Calculated properties

C₃H₉Br₂IS [C2/c, #15]; r2SCAN meta-GGA; volume of the conventional unit cell (Z = 8) 1978 Å³
Li₂In [P6/mmm, #191]; r2SCAN meta-GGA; volume of the conventional unit cell 55.29 Å³; number of formula units Z 1; volume per atom 18.43 Å³
Ca2BiVO6 [I4/m]; DFT (PBE); volume of the conventional unit cell 267.8 Å³; number of formula units Z 2
Ti₁₀Ge₃Si₃ [P6̄2m, #189]; r2SCAN meta-GGA; volume of the conventional unit cell 250.9 Å³; number of formula units Z 1
Li₂Sr₂BeO₄ [P1̄, #2]; r2SCAN meta-GGA; volume of the conventional unit cell (18 atoms) 206.5 Å³
Zr2AgAl [Pmm2]; r2SCAN meta-GGA; volume of the conventional unit cell (4 atoms) 78.44 Å³; volume per atom 19.61 Å³
Re₁₁MnSi₄ [Amm2, #38]; DFT (PBE); volume of the conventional unit cell (Z = 2) 452.2 Å³
Sr₂Bi₃Sb₃ [P4mm, #99]; r2SCAN+rVV10; volume of the conventional unit cell (8 atoms) 241.4 Å³
C₆H₅N₃O₃ [P2₁/c, #14]; r2SCAN+rVV10; volume of the conventional unit cell (Z = 4) 687.5 Å³; volume per atom 10.11 Å³
Ta3NbO10 [Cm]; DFT (PBEsol); volume of the conventional unit cell 386.4 Å³; number of formula units Z 2
Lu(OH)3 [P63]; r2SCAN+rVV10; volume of the conventional unit cell (Z = 2) 130.9 Å³
BiMg₃Al₅Te₉ [P1, #1]; r2SCAN+rVV10; volume of the conventional unit cell 579.2 Å³; number of atoms in the cell 18
SnCSi₂O₈ [C2, #5]; CHGNet 0.3.0 (machine-learned potential); volume of the conventional unit cell 308.0 Å³; number of formula units Z 2
Fr₂HgH₄ [Pnma, #62]; r2SCAN meta-GGA; volume of the conventional unit cell 696.9 Å³; number of atoms in the cell 28; volume per atom 24.89 Å³
YIn3N4 [Pbam]; r2SCAN meta-GGA; volume of the conventional unit cell 228.8 Å³; number of formula units Z 2
wurtzite AlAs [P63mc]; GFN1-xTB (tight binding); volume of the conventional unit cell 86.75 Å³; number of formula units Z 2; volume per atom 21.69 Å³
Na₂BaSi₄ [Ima2, #46]; r2SCAN meta-GGA; volume of the conventional unit cell 1468 Å³; number of atoms in the cell 56
Hg₄Zr₁₂N₁₁ [P3̄m1, #164]; r2SCAN meta-GGA; volume of the conventional unit cell (Z = 1) 379.4 Å³
IrRhIn₂ [P4/mmm, #123]; PET-OMAD-S (machine-learned potential); volume of the conventional unit cell 65.60 Å³; number of formula units Z 1
BiGaF₆ [R3̄, #148]; r2SCAN+D3(BJ)-ATM; volume of the conventional unit cell (hexagonal axes) 339.9 Å³; number of atoms in the cell 24
K₃AlH₆ [I4/mmm, #139]; r2SCAN meta-GGA; volume of the conventional unit cell 308.4 Å³; number of atoms in the cell 20; volume per atom 15.42 Å³
VCo₂B₄ [Immm, #71]; r2SCAN meta-GGA; volume of the conventional unit cell 107.5 Å³; number of atoms in the cell 14; volume per atom 7.680 Å³
KLi₂Sb [Pmmn, #59]; PET-OMAD-S+D3(BJ) (machine-learned potential); volume of the conventional unit cell (Z = 2) 193.6 Å³; volume per atom 24.20 Å³
LaPd2 [P6/mmm]; DFT (PBEsol); volume of the conventional unit cell 65.16 Å³; number of atoms in the cell 3; volume per atom 21.72 Å³
Ti₆W₃NiPd₂ [Immm, #71]; DFT (PBEsol); volume of the conventional unit cell 356.1 Å³; number of formula units Z 2; volume per atom 14.84 Å³
BaSr₃Ca₂O₆ [C2/m, #12]; SevenNet-l3i5+D3(BJ) (machine-learned potential); volume of the conventional unit cell 404.0 Å³; number of formula units Z 2
Zr₂Pt [Immm, #71]; HSE06 hybrid DFT; volume of the conventional unit cell (Z = 2) 118.9 Å³
cubic CsCaBr₃; PET-MAD-S 1.6 (machine-learned potential); volume of the conventional unit cell 185.8 Å³; number of formula units Z 1
La3CoTe [P63/m]; r2SCAN+rVV10; volume of the conventional unit cell 286.5 Å³; number of formula units Z 2; volume per atom 28.65 Å³
ZrTaNbMoS₈ [Pmm2, #25]; rVV10; volume of the conventional unit cell 245.2 Å³; number of formula units Z 1; volume per atom 20.43 Å³
Cu4O3 [I41/amd]; MS2; volume of the conventional unit cell 331.2 Å³; number of atoms in the cell 28
Pd₂CuSn [Pmm2, #25]; vdW-DF-cx; volume of the conventional unit cell 123.6 Å³; number of atoms in the cell 8